Calculated properties

When Ag2 Hg1 Mg3 Y3 [#38] is calculated with PET-OMAD-S (machine-learned potential), the volume of the conventional unit cell (Z = 2) is 410.8 Å³ and the volume per atom is 22.82 Å³.